Computed values

According to EAM (force field), Ni2Al in Cmc21 has a cell volume of 139.7 Å³ and a number of atoms in the cell of 12.
At the r2SCAN+U level, FrNp2F8 in C2/m shows a unit cell volume (22 atoms) of 373.6 Å³.